Computed values

SnSi₂ in I-4m2, tetragonal, (001) in-plane biaxial strain of -2%
functional: evGW0@r²SCAN
calculated direct band gap: 0.805 eV